{"formula": "NiAs-type VP", "sg": "P63/mmc", "xc": "DFT (r2SCAN)", "compression modulus [GPa]": 122}
{"formula": "Na2UF6", "sg": "P-3", "xc": "r2SCAN+U", "compression modulus [GPa]": 63}
{"formula": "tetragonal Cu6TiNbTe8 (copper titanium niobium telluride)", "sg": "P-4m2", "xc": "r2SCAN+rVV10", "compression modulus [GPa]": 35}
{"formula": "monoclinic Nb2PtSe6 (niobium platinum selenide)", "sg": "C2/m", "xc": "r2SCAN+rVV10", "compression modulus [GPa]": 42}
{"formula": "LiCe2HO3", "sg": "Immm", "xc": "DFT (r2SCAN)", "compression modulus [GPa]": 131}
{"formula": "orthorhombic Ga4P2AsSb", "sg": "Pmm2", "xc": "HISS", "compression modulus [GPa]": 81}
{"formula": "SrMgZn2Ga2", "sg": "P-3m1", "xc": "DFT (PBEsol)", "compression modulus [GPa]": 54}
{"formula": "monoclinic In4Bi3SbS12", "sg": "Pm", "xc": "DFT (PBEsol)", "compression modulus [GPa]": 39}
{"formula": "orthorhombic Y3HfN4 (yttrium hafnium nitride)", "sg": "Cmmm", "xc": "DFT (PBEsol)", "compression modulus [GPa]": 199}
{"formula": "CaIrSi2", "sg": "Cmcm", "xc": "DFT (r2SCAN)", "compression modulus [GPa]": 116}
{"formula": "type-I clathrate Sr4Si23", "xc": "DFT (r2SCAN)", "compression modulus [GPa]": 85}
{"formula": "tetragonal Y2Cu2O5 (yttrium copper oxide)", "sg": "P42/m", "xc": "DFT (r2SCAN)", "compression modulus [GPa]": 161}